Computed values

## Zr2Pd2Ga3 (C2/m)
r²SCAN results
absorption of a small sphere in water (400 to 700 nm): 14 μm²/μm³
absorption of a small sphere in water (700 to 1350 nm): 4.1 μm²/μm³

## MnNi2ZnN (No. 123)
r²SCAN results
absorption of a small sphere in water (400 to 700 nm): 15 μm²/μm³
absorption of a small sphere in water (700 to 1350 nm): 7.2 μm²/μm³

## Y3Ni4P4 (Immm)
r²SCAN results
absorption of a small sphere in water (400 to 700 nm): 17 μm²/μm³
absorption of a small sphere in water (700 to 1350 nm): 7.5 μm²/μm³

## BaPdSn2Ge (No. 107)
r²SCAN results
absorption of a small sphere in water (400 to 700 nm): 14 μm²/μm³
absorption of a small sphere in water (700 to 1350 nm): 6.1 μm²/μm³

## Ag3Sb (Pmm2)
r²SCAN results
absorption of a small sphere in water (400 to 700 nm): 17 μm²/μm³
absorption of a small sphere in water (700 to 1350 nm): 4.2 μm²/μm³

## EuAgP (P63/mmc)
r²SCAN results
absorption of a small sphere in water (400 to 700 nm): 7.9 μm²/μm³
absorption of a small sphere in water (700 to 1350 nm): 3.4 μm²/μm³

## Sc3TiSn2C2 (No. 156)
r²SCAN results
absorption of a small sphere in water (400 to 700 nm): 16 μm²/μm³
absorption of a small sphere in water (700 to 1350 nm): 4.7 μm²/μm³

## NiRu5Al6 (No. 71)
r²SCAN results
absorption of a small sphere in water (400 to 700 nm): 21 μm²/μm³
absorption of a small sphere in water (700 to 1350 nm): 9.5 μm²/μm³

## Cu5Au2Al2 (No. 12)
r²SCAN results
absorption of a small sphere in water (400 to 700 nm): 26 μm²/μm³
absorption of a small sphere in water (700 to 1350 nm): 3.3 μm²/μm³

## Nb5Mo4Au (No. 123)
r²SCAN results
absorption of a small sphere in water (400 to 700 nm): 11 μm²/μm³
absorption of a small sphere in water (700 to 1350 nm): 3.2 μm²/μm³

## Y5AgZn4 (No. 123)
r²SCAN results
absorption of a small sphere in water (400 to 700 nm): 18 μm²/μm³
absorption of a small sphere in water (700 to 1350 nm): 7.3 μm²/μm³

## YAg5Zn7 (No. 44)
r²SCAN results
absorption of a small sphere in water (400 to 700 nm): 23 μm²/μm³
absorption of a small sphere in water (700 to 1350 nm): 2.0 μm²/μm³

## Au2SnTe3 (No. 164)
r2SCAN+rVV10 results
absorption of a small sphere in water (400 to 700 nm): 12 μm²/μm³
absorption of a small sphere in water (700 to 1350 nm): 2.5 μm²/μm³

## MgAg5Ga6 (No. 12)
r²SCAN results
absorption of a small sphere in water (400 to 700 nm): 7.0 μm²/μm³
absorption of a small sphere in water (700 to 1350 nm): 2.2 μm²/μm³

## HfTi2TaN4 (No. 10)
r²SCAN results
absorption of a small sphere in water (400 to 700 nm): 50 μm²/μm³
absorption of a small sphere in water (700 to 1350 nm): 1.1 μm²/μm³

## CaLa2YTe4 (P2/m)
r2SCAN+rVV10 results
absorption of a small sphere in water (400 to 700 nm): 13 μm²/μm³
absorption of a small sphere in water (700 to 1350 nm): 25 μm²/μm³